{"compound": "BaCu3O4", "space_group": "Cmmm", "system": "at 300 K", "method": "r2SCAN", "lattice component of thermal conductivity (κl) [W/(m·K)]": 5.6, "kL (no isotope scattering) [W/(m·K)]": 5.6, "lattice thermal conductivity κL for 100 nm grains [W/(m·K)]": 4.4, "lattice component of thermal diffusivity [mm²/s]": 2.4, "CV per unit volume [MJ/(m³ K)]": 2.31, "heat-capacity-weighted anharmonic linewidth (% of frequency)": 2.8}
{"compound": "IrTe6I3", "space_group": "R-3c", "system": "at 300 K", "method": "r2SCAN+rVV10", "lattice component of thermal conductivity (κl) [W/(m·K)]": 1.0, "kL (no isotope scattering) [W/(m·K)]": 1.0, "lattice thermal conductivity κL for 100 nm grains [W/(m·K)]": 0.82, "lattice component of thermal diffusivity [mm²/s]": 0.86, "CV per unit volume [MJ/(m³ K)]": 1.17, "heat-capacity-weighted anharmonic linewidth (% of frequency)": 1.7}
{"compound": "ZnCoF4", "space_group": "P21/c", "system": "at 300 K", "method": "r2SCAN+U", "κL along a [W/(m·K)]": 7.5, "lattice thermal conductivity κl in the b direction [W/(m·K)]": 6.7, "κL,c [W/(m·K)]": 7.9}
{"compound": "trigonal MnS2", "space_group": "P-3m1", "system": "at T = 300 K", "method": "r2SCAN+rVV10", "lattice component of thermal conductivity (κl) [W/(m·K)]": 40, "kL (no isotope scattering) [W/(m·K)]": 41, "lattice thermal conductivity κL for 100 nm grains [W/(m·K)]": 22, "lattice component of thermal diffusivity [mm²/s]": 20, "CV per unit volume [MJ/(m³ K)]": 2.00, "heat-capacity-weighted anharmonic linewidth (% of frequency)": 0.37}
{"compound": "YAl3N4", "space_group": "Cm", "system": "at 300 K", "method": "r2SCAN", "lattice component of thermal conductivity (κl) [W/(m·K)]": 28, "kL (no isotope scattering) [W/(m·K)]": 28, "lattice thermal conductivity κL for 100 nm grains [W/(m·K)]": 16, "lattice component of thermal diffusivity [mm²/s]": 12, "CV per unit volume [MJ/(m³ K)]": 2.30, "heat-capacity-weighted anharmonic linewidth (% of frequency)": 0.61}
{"compound": "HfP2Se6", "space_group": "R3", "system": "at 600 K", "method": "r2SCAN+rVV10", "κL along a [W/(m·K)]": 1.7, "lattice thermal conductivity κl in the b direction [W/(m·K)]": 1.7, "κL,c [W/(m·K)]": 0.47}
{"compound": "orthorhombic Na3AlAs2", "space_group": "Ibam", "system": "at T = 300 K", "method": "r2SCAN", "lattice component of thermal conductivity (κl) [W/(m·K)]": 1.3, "kL (no isotope scattering) [W/(m·K)]": 1.3, "lattice thermal conductivity κL for 100 nm grains [W/(m·K)]": 1.1, "lattice component of thermal diffusivity [mm²/s]": 0.81, "CV per unit volume [MJ/(m³ K)]": 1.62, "heat-capacity-weighted anharmonic linewidth (% of frequency)": 4.7}
{"compound": "MgMn2O4", "space_group": "I41/amd", "system": "at 600 K", "method": "r2SCAN+U", "κL along a [W/(m·K)]": 11, "lattice thermal conductivity κl in the b direction [W/(m·K)]": 11, "κL,c [W/(m·K)]": 6.3}
{"compound": "monoclinic La4N2Te2S", "space_group": "C2/m", "system": "at T = 600 K", "method": "r2SCAN+rVV10", "κL along a [W/(m·K)]": 1.4, "lattice thermal conductivity κl in the b direction [W/(m·K)]": 2.7, "κL,c [W/(m·K)]": 1.2}
{"compound": "rhombohedral TlHoS2", "space_group": "R-3m", "system": "at T = 300 K", "method": "r2SCAN+rVV10", "κL along a [W/(m·K)]": 2.4, "lattice thermal conductivity κl in the b direction [W/(m·K)]": 2.4, "κL,c [W/(m·K)]": 1.4}
{"compound": "tetragonal CuGa2AsS2", "space_group": "I-4m2", "system": "at T = 300 K", "method": "r2SCAN", "lattice component of thermal conductivity (κl) [W/(m·K)]": 10, "kL (no isotope scattering) [W/(m·K)]": 10, "lattice thermal conductivity κL for 100 nm grains [W/(m·K)]": 4.5, "lattice component of thermal diffusivity [mm²/s]": 5.3, "CV per unit volume [MJ/(m³ K)]": 1.89, "heat-capacity-weighted anharmonic linewidth (% of frequency)": 1.8}
{"compound": "monoclinic AgCO3", "space_group": "C2/c", "system": "at T = 300 K", "method": "r2SCAN", "κL along a [W/(m·K)]": 3.1}